Mg2MoO4 [C2/c] | DFT-r2SCAN | mean atomic volume 16 Å3/atom